With DFT (r2SCAN), we obtain for CoRuGa2 [Fm-3m] a unit cell volume of 203.0 Å³ and a number of atoms in the cell of 16.
Calculations on K2Cu9S6 [Amm2, no. 38] with DFT (r2SCAN) yield a unit cell volume of 600.4 Å³ and a number of formula units Z of 2.
With DFT (r2SCAN), we obtain for ZrTi3Co4Ni4Zn4 [I222] a unit cell volume of 398.8 Å³, a number of formula units Z of 2 and a volume per atom of 12.46 Å³.
With vdW-DF3-opt2, we obtain for Y3ScIr4 [P4/mmm, no. 123] a unit cell volume of 150.7 Å³, a number of atoms in the cell of 8 and a volume per atom of 18.84 Å³.
With hybrid DFT (HSE06), we obtain for Mg2C3 [Pnnm] a unit cell volume (Z = 2) of 125.3 Å³.
With r²SCAN+rVV10, we obtain for BeHF [P-4, no. 81] a unit cell volume (Z = 8) of 229.9 Å³.
With DFT (r2SCAN), we obtain for Sc2TeS [R3m, no. 160] a unit cell volume (hexagonal axes, 12 atoms) of 254.2 Å³.
With DFT (r2SCAN), we obtain for SrPtGe2 [Immm] a unit cell volume of 673.6 Å³, a number of atoms in the cell of 32 and a volume per atom of 21.05 Å³.
Calculations on AsSbSTe2 [C2/m, no. 12] with SevenNet-l3i5+D3(BJ) (machine-learned potential) yield a unit cell volume of 530.9 Å³, a number of formula units Z of 4 and a volume per atom of 26.54 Å³.
Calculations on RhSn2 [Fm-3m, no. 225] with hybrid DFT (HSE06) yield a unit cell volume of 252.4 Å³ and a number of atoms in the cell of 12.
Calculations on Ir2Cu3Al3 [P-6m2, no. 187] with DFT (PBE) yield a unit cell volume (8 atoms) of 118.9 Å³ and a volume per atom of 14.86 Å³.
Calculations on Ga4As2BiP [I-4, no. 82] with PET-OMAD-S (machine-learned potential) yield a unit cell volume of 382.4 Å³, a number of atoms in the cell of 16 and a volume per atom of 23.90 Å³.